Simulation summary

With DFT-r2SCAN, we obtain for Zn2SiO4 (space group I-42d) a unit cell volume (28 atoms) of 316.7 Å³.

Calculations on magnesium selenide (space group #205) with DFT-r2SCAN yield a unit cell volume (Z = 8) of 387.2 Å³.